Formula; Symmetry; Case; Functional; Calculated band gap [eV]
triclinic As1 In2 P1 Se8; P1; -; LDA; 0.2
tetragonal ordered Ba₁.₅Ca₀.₅Mg; P4/mmm; (110) surface plane, 9.0 Å thick; HSE06; 0.0
monoclinic Cl5 F1 Na6; C2/m; -; HSE06; 6.3
TaRh2B4; Immm; +0.75% uniaxial strain along [001]; HISS; 0.0